Calculated properties

| compound | symmetry | system | method | remark | result | lab value |
|---|---|---|---|---|---|---|
| PdWNbZr | Immm, no. 71 | under uniaxial strain of -1% in the [010] direction | r²SCAN | - | lowest Γ-point phonon frequency excluding acoustic modes (imaginary reported as negative) 58.48 cm^-1 | - |
| MgTe | Pmmn | - | r²SCAN+rVV10 | - | formation energy relative to the convex hull 75 meV per atom; cohesive energy of the solid 3.11 eV per atom; volumetric mass density 3.60 g/cm^3; ΔE_f with SOC -0.945 eV per atom | MgTe (phase not stated): cohesive energy = 132 kcal/mol (four-coordinate structure); MgTe (wurtzite (B4), P63mc): formation enthalpy = -208 kJ/mol (298 K); MgTe (wurtzite, P63mc): density = 3.85 g/cm³ |
| AgAlSe2O6 | Pna2_1, no. 33 | - | r²SCAN | - | formation energy relative to the convex hull 0.0 meV per atom; cohesive energy of the solid 4.23 eV per atom; volumetric mass density 4.86 g/cm^3 | - |
| Zn6MgSe5Te2 | R3m, no. 160 | - | GGA-PBEsol | - | cell volume per atom 24 A^3/atom | - |
| ordered In0.25Al0.75P | P-43m, no. 215 | P_{i} | r²SCAN with HSE06 band edges | further charges may be stable | ZPL energy for hole capture by the -1 charge state 1.56 eV; lattice relaxation energy for hole capture by the -1 charge state 0.25 eV; mean phonon energy E_ph for capture of a hole by the -1 charge state 41 meV; lower bound on the Huang–Rhys factor S for hole capture in charge state -1 6.0; ΔE_b (classical, nonradiative hole capture, q = -1) 1.75 eV; luminescence peak if a centre of charge -1 captures a hole radiatively 1.31 eV | - |
| rocksalt RbBr | - | after r2SCAN+rVV10 structural relaxation | DD-r²SCANH with spin-orbit coupling | - | calculated lowest direct bandgap 7.38 eV | band gap = 7.4 eV (rocksalt) |
| CuSn4 | I4/mmm | - | r²SCAN | - | average atomic basin volume of copper from Bader analysis 15.3 Å3; average atomic basin volume of tin from Bader analysis 27.3 Å3 | - |
| FeTa3 | P4/mmm, no. 123 | - | EAM (force field) | doubtful: it relaxed to a cell whose proportions differ from the given one's by over 8% | lowest Γ-point phonon frequency excluding acoustic modes (imaginary reported as negative) 98.32 cm^-1 | - |
| Np2PaS6 | Immm, no. 71 | - | r²SCAN | - | saturation magnetisation μ_0M_s 0.39 T; spin polarisation at the Fermi level 100 % | - |
| C15H8Cl5NO | P-1, no. 2 | - | r²SCAN+rVV10 | - | formation energy relative to the convex hull 319 meV per atom; cohesive energy of the solid 5.01 eV per atom; volumetric mass density 1.75 g/cm^3 | - |
| BiFrO2 | C2/c, no. 15 | - | r²SCAN+rVV10 | - | electron effective mass m_e* at 8° from c 0.68 m_0; m_e* (8° from a*) 0.90 m_0; electron mass parallel to the b-axis 1.2 m_0 | - |
| Sc3AsO7 | C2221 | - | r²SCAN | - | Kurtz–Perry effective second-harmonic generation coefficient d_KP 0.03 pm/V; d_max for E(2ω) ∥ E(ω) 0.05 pm/V; Miller δ 0.001 pm/V | - |
| BiTeCl/SiH bilayer | - | - | r²SCAN+rVV10 | unreliable, as it has next to no gap | interfacial binding energy (E_b) 6.75 meV Å⁻²; d_int 2.61 Å; interfacial dipole shift 0.0497 eV | - |
| FeCaOTe | P2_1/m, no. 11 | biaxially strained by +2% in the (001) plane | B3PW91 | - | largest local magnetic moment (spin contribution) 3.497 Bohr magnetons | - |
| Ga2V5Ge | I4/mcm, no. 140 | - | r²SCAN | - | V 3d electron count per atom (filled states) 4.0; occupied V 3d band center relative to the Fermi level -1.69 eV; Ga 4s electron count per atom (filled states) 1.2; occupied Ga 4s band center relative to the Fermi level -7.19 eV; Ga 4p electron count per atom (filled states) 2.5; occupied Ga 4p band center relative to the Fermi level -3.22 eV | - |
| CrS | C2/c | - | MS2 | - | enthalpy of formation -0.7 eV per atom | formation enthalpy = -155.6 kJ/mol (monoclinic, 298 K) |
| InZn2Rh4Mg | P4/mmm, no. 123 | - | r²SCAN | - | resistivity–mean free path product along the worst axis 9.82 ×10⁻¹⁶ Ω m² | - |
| GaCoU | P-62m, no. 189 | - | r²SCAN | - | shear modulus of elasticity 52 GPa | - |
| RhCo | P4/mmm, no. 123 | - | r²SCAN | - | magnetization μ_0M (r2SCAN) 1.37 T; self-consistent r2SCAN energy-product limit 371 kJ/m³ | - |
| Hg3AgSbO6 | R-3c, no. 167 | - | r²SCAN | - | maximum phonon frequency 676 cm^-1; mean vibrational frequency 280 cm^-1; Debye temperature from the mean phonon frequency 537 K; largest gap in the vibrational density of states (VDOS) 118 cm^-1; zero-point energy 52.0 meV per atom; isochoric specific heat capacity (298 K) 0.242 kJ/(kg K) | - |
| PdRhB(113) surface | Fdd2, no. 43 | - | r²SCAN | - | surface formation energy 2.0 J/m2 | - |
| MoBa2O5 | Pna2_1, no. 33 | - | r²SCAN | - | Ba a-axis RMS displacement at 298 K 0.102 Å; b-axis RMS displacement of Ba at 298 K 0.090 Å; u_rms,∥c(Ba, 298 K) 0.092 Å; Mo a-axis RMS displacement at 298 K 0.082 Å; b-axis RMS displacement of Mo at 298 K 0.070 Å; u_rms,∥c(Mo, 298 K) 0.071 Å | - |
| LaBiCu2O2S2 | P4mm | - | r²SCAN | signs depend on the cell's orientation | linear electrooptic coefficient r51 (ionic term) -15.9 pm/V; linear electrooptic coefficient r13 (ionic term) -3.21 pm/V; linear electrooptic coefficient r33 (ionic term) -1.81 pm/V | - |
| ScPd8Bi2 | Immm | - | r²SCAN | - | enthalpy of formation -0.5 eV per atom | - |